When B3 Na2 Si1 [No. 166] is calculated with a learned potential, on slabs that it relaxed and DFT didn't, the mean surface energy γ of the equilibrium morphology (slabs relaxed by ML force field, not by DFT) is 0.68 J m-2, the Wulff area fraction of the main facet family from slabs relaxed with a machine-learning potential but not with DFT is 64 %, the Wulff shape flatness (MLIP-relaxed slabs, no DFT relaxation) is 3.45, the equilibrium crystal shape (ECS) elongation from MLFF-relaxed slabs without DFT relaxation is 1 and the sphericity Ψ of the Wulff construction from slabs optimized with a machine-learned interatomic potential and not with DFT is 0.71.